First-principles data

rhombohedral ScO2H (R-3m) by r2SCAN meta-GGA -> cell volume (hexagonal axes, Z = 3) 120.0 Å³, volume per atom 10.00 Å³
orthorhombic hydrogen chloride by rev-vdW-DF2 (remark: doubtful) -> cell volume (Z = 4) 149.8 Å³
tetragonal TiAl2SrO6 (P4/mmm) by SCAN -> cell volume (Z = 1) 97.55 Å³
AlZn3 (P63/mmc) by DFT (PBEsol) -> cell volume (8 atoms) 118.1 Å³
orthorhombic diarsenic pentoxide by BLYP -> cell volume (Z = 4) 372.1 Å³
orthorhombic Al5Cu (Cmcm) by r2SCAN meta-GGA -> cell volume 382.3 Å³, number of formula units Z 4
Hf2ZrCu5 (I4/mmm) by MACE-MPA-0 (machine-learned potential) -> cell volume (Z = 4) 505.2 Å³
ZrNiCuSi2 (I-4m2) by r2SCAN+rVV10 -> cell volume 137.6 Å³, number of formula units Z 2